We ran DFT (r2SCAN) on CeMnSbO [P4/nmm] and found that its nearest neighbours (Ce–O) is 2.38 Å and its nearest neighbours (Mn–Sb) is 2.73 Å. We ran DFT (LDA) on GeF4 [#217] (at 3 GPa) and found that its lowest optical phonon at the zone centre (negative if imaginary) is 137.8 cm⁻¹. We ran HISS on the (11-20) surface of ZrCuGa [P-6m2] (10.4 Å film) and found that its calculated band gap is 0.00 eV. When a complex of a substitutional nitrogen impurity at the oxygen site and a substitutional nitrogen impurity at the oxygen site in rutile GeO2 is calculated with hybrid DFT (HSE06) (remark: the host may rearrange around N_O–N_O(+4)), the net spin moment (charge +4) is 0 μB. When C11H16N2O4S [#4] is calculated with r2SCAN+rVV10, the electron effective mass is 22.00 m_e. We ran r2SCAN with HSE06 band edges on a bismuth vacancy in ullmannite-type BiIrSe (in the growth that favours it most) and found that its formation energy with Fermi level at valence band top (charge +3) is 3.24 eV, its formation energy with Fermi level at valence band top (charge +2) is 3.08 eV, its formation energy with Fermi level at valence band top (charge +1) is 3.02 eV, its formation energy with Fermi level at valence band top (charge 0) is 3.61 eV and its formation energy with Fermi level at valence band top (charge -1) is 4.56 eV. When ordered Ta0.75Nb0.25Ru [#139] (-1.6% uniaxial strain along [110]) is calculated with DFT (PBEsol), the volume is 15.4 Å³/atom. When LiSbSe2 [#8] is calculated with AFQMC on cohesion (against r2SCAN), the correction by AFQMC to the cohesive energy is 0.06 eV per atom. We ran r2SCAN+rVV10 on cubic Ca2Nb2O7 (110) covered by rhombohedral RbIO3 (11-20) and found that its work of separation is 0.645 J/m², its shortest distance across is 2.11 Å and its interface dipole is 0.393 eV. When the XPS Zn 2p signal of Sr3ZnIrO6 [#15] (reference: zinc, in space group 194) is calculated with DFT (r2SCAN), the initial state part of the shift is -2.31 eV. We ran hybrid DFT (HSE06) on Rh2Cd5 [#55] and found that its bulk modulus in HSE06 is 98 GPa, its shear modulus in HSE06 is 33 GPa and its Young's modulus in HSE06 is 90 GPa. We ran DFT (r2SCAN) on AgPbBr3 [#6] (+2.4% biaxial strain in the (001) plane) and found that its lowest optical phonon at the zone centre (negative if imaginary) is 19.52 cm⁻¹, its mean electronic relative permittivity is 3.976 and its long-wavelength refractive index (mean over directions) is 1.994. When FeTi3(PO4)6 [#146] is calculated with r2SCAN+U, the site moments (Fe) is 4.07 μB. We ran DFT (r2SCAN) on LiGaF4 [Cmmm] and found that its electron density of states mass is 0.64 m_e, its effective density of conduction states at 300 K is 1.3e+19 per cm³, its distance to the next conduction band is 4.38 eV, its hole mass is 4.0 m_e, its hole density of states mass is 3.7 m_e and its effective density of valence states at 300 K is 1.8e+20 per cm³. We ran r2SCAN with HSE06 band edges on a hafnium vacancy in Ba2Hf3O8 [#12] (site 4h at 0 0.26 0.5) (remark: further charges may be stable) and found that its emission width at 300 K (electron capture at charge -3) is 0.69 eV. When YbFeTeO6 [#163] is calculated with hybrid DFT (HSE06), the sizes of the largest moments within atomic spheres (Fe) is 4.06 μB and the sizes of the largest moments within atomic spheres (Yb) is 0.98 μB. We ran SevenNet-0 (machine-learned potential) on Cu2Al2S2TeSe [#1] and found that its transverse speed of sound in a polycrystal is 2.272 km/s and its elastic Debye temperature is 272.6 K. When the (001) surface of SrPt2S4 [P21/m] (ending in half a plane of Sr2S2 over S, from the bulk band edges) is calculated with hybrid DFT (HSE06), the surface electron affinity is 2.07 eV. We ran r2SCAN+rVV10 with HSE06 band edges on an orthorhombic CaAg (001) contact on tetragonal Ba2ZrO4 (001) (remark: this method failed a lab check: a barrier's change between two metals on one substrate) and found that its electron barrier is 0.384 eV and its hole barrier is 4.23 eV. When Nb2Se3 [#11] is calculated with DFT (r2SCAN), the resistivity times mean free path along worst axis is 74.4 ×10⁻¹⁶ Ω m². When Sr2U(SeH)Se4 [#36] is calculated with r2SCAN+rVV10, the electrons per atom (filled shells, U 6d) is 2.7, the electrons per atom (filled shells, U 5f) is 2.8, the band centre from the valence band top (filled shells, U 5f) is -0.71 eV, the electrons per atom (filled shells, H 1s) is 0.6, the band centre from the valence band top (filled shells, H 1s) is -4.49 eV and the electrons per atom (filled shells, Se 4p) is 4.7. We ran DFT (r2SCAN) on Ti7MoN8 [Fm-3m] (remark: metallic, and in good metals electrons carry most of the heat) and found that its bulk over shear modulus is 1.60, its longitudinal sound speed is 9.73 km/s, its transverse sound speed is 5.68 km/s, its mean sound speed is 6.30 km/s, its Debye temperature is 885 K and its minimum lattice thermal conductivity is 2.6 W/(m K). When Co3As [#63] is calculated with hybrid DFT (HSE06), the calculated band gap is 0.00 eV. We ran HSE06 with spin–orbit coupling on AgHg2BS4 [Pmn21] and found that its undoped Seebeck coefficient with scattering by density of states (900 K) is -889 μV/K. When C10H8Br2Cl2CuN2 [#14] is calculated with r2SCAN+rVV10, the field gradient Vzz (Cl) is 13.5 ×10²¹ V/m², the field gradient's asymmetry (Cl) is 0.29, the quadrupole coupling size (Cl) is 26.6 MHz and the highest NQR line (Cl) is 13.5 MHz. When Cs2KRbPt2C4 [#8] (-3% biaxial strain in the (010) plane) is calculated with SCAN0, the calculated band gap is 2.33 eV. When Sc2SeSF2 [P4mm] (1 + 1 superlattice) is calculated with DFT (PBEsol), the formation energy is -2.70 eV/atom. When Y6Ge2AsS3 [#12] is calculated with DFT (r2SCAN) (remark: metallic, and in good metals electrons carry most of the heat), the bulk over shear modulus is 1.45, the longitudinal sound speed is 5.53 km/s, the transverse sound speed is 3.31 km/s, the mean sound speed is 3.66 km/s, the Debye temperature is 381 K and the minimum lattice thermal conductivity is 0.83 W/(m K). We ran DFT (r2SCAN) on NaCuPaS3 [Cmcm] and found that its nearest neighbours (Cu–S) is 2.29 Å, its nearest neighbours (Pa–S) is 2.74 Å and its nearest neighbours (Na–S) is 2.97 Å. When Cu16CdFe7Sn8Se32 [#121] is calculated with DFT (r2SCAN), the formation energy is -0.37 eV/atom. When SrSc2S4 [Cmcm] is calculated with DFT (r2SCAN), the shear modulus is 41.7 GPa, the Young's modulus is 106 GPa, the Poisson ratio is 0.27, the density is 3.34 g/cm³, the hydrostatic bulk modulus is 74.8 GPa and the universal anisotropy index is 0.23. We ran DFT (r2SCAN) on Ba2Zn4SnGe3 [#115] and found that its mean Bader charge (Ba) is 1.24 e, its mean Bader charge (Zn) is 0.06 e, its mean Bader charge (Sn) is -0.32 e and its mean Bader charge (Ge) is -0.79 e.